First-principles data

| formula | symmetry | theory | remark | result |
|---|---|---|---|---|
| CrNb₃Zr₂ | #166 | PET-OMat-S (machine-learned potential) | - | cell volume V (hexagonal axes) 343.8 Å³; number of atoms in the cell 18 |
| Sn₂Ru₂LaSc | #99 | MACE-MPA-0 (machine-learned potential) | - | unit-cell volume 139.0 Å³; number of atoms in the cell 6 |
| NiMoTi₂ | #123 | r²SCAN | - | volume of the conventional unit cell (Z = 1) 58.30 Å³ |
| Mo₂Ta₂Ti₃MgC₈ | #166 | r²SCAN | - | unit cell volume (hexagonal axes, Z = 3) 507.4 Å³; volume per atom 10.57 Å³ |
| Zn₆AgPt | #187 | HSE06 | - | conventional cell volume 118.3 Å³; number of atoms in the cell 8 |
| GeHCl₃ | #62 | r2SCAN+rVV10 | - | unit cell volume (20 atoms) 476.4 Å³ |
| CdAu₂SiSe₂Te₂ | #42 | BLYP | - | conventional cell volume 1027 Å³; number of formula units Z 4 |
| PdNiSrSi | #187 | r²SCAN | - | cell volume 158.6 Å³; number of atoms in the cell 8 |
| ordered Ba₀.₅Ca₀.₅SnO₃ | #38 | rigid-ion Morse (force field) | - | cell volume V (20 atoms) 269.3 Å³ |
| L12 Ni₃Au | - | HISS | - | cell volume V (Z = 1) 50.32 Å³; volume per atom 12.58 Å³ |
| D019 Zr₃Al | - | r2SCAN+SOC | - | unit cell volume 168.6 Å³; number of formula units Z 2; volume per atom 21.07 Å³ |
| MoPt2-type Pt₂V | #71 | PBE | - | volume of the conventional unit cell (Z = 2) 88.29 Å³ |
| Ti₂LaKO₆ | #12 | HSE06 | - | cell volume V (20 atoms) 336.3 Å³ |
| Sn2Se3 | P-3m1 | r2SCAN+rVV10 | - | unit cell volume (Z = 1) 130.7 Å³ |
| MoSi₃C₄ | #156 | GFN1-xTB (tight binding) | - | cell volume V (Z = 2) 191.8 Å³; volume per atom 11.99 Å³ |
| ZnCdCaSb₂ | #156 | PBEsol | - | volume of the unit cell (Z = 1) 131.7 Å³; volume per atom 26.34 Å³ |
| Pt₃La | #221 | PET-OMAD-S (machine-learned potential) | - | unit cell volume 74.81 Å³; number of atoms in the cell 4 |
| In₆CuCo₂Ni₆ | #148 | r²SCAN | - | volume of the unit cell (hexagonal axes, 45 atoms) 712.3 Å³; volume per atom 15.83 Å³ |
| ZnCu₂Mg₂Si | #40 | r²SCAN | - | volume of the unit cell (24 atoms) 348.2 Å³; volume per atom 14.51 Å³ |
| AlScIn2N4 | Cmmm | revPBE0 | - | unit cell volume 181.7 Å³; number of formula units Z 2 |
| Al₃Fe₂Mn | #123 | HSE06 | doubtful: it relaxed to a cell whose proportions differ from the given one's by over 8% | unit cell volume 83.48 Å³; number of formula units Z 1 |
| rhombohedral MoS₂ | - | GFN1-xTB (tight binding) | doubtful: it relaxed to a cell whose proportions differ from the given one's by over 8% | cell volume (hexagonal axes) 160.2 Å³; number of formula units Z 3; volume per atom 17.80 Å³ |
| AlInCs₂O₄ | #82 | HSE06 | - | cell volume 303.8 Å³; number of formula units Z 2; volume per atom 18.99 Å³ |
| In₃NPAs | #156 | PBEsol | - | conventional cell volume (6 atoms) 136.3 Å³ |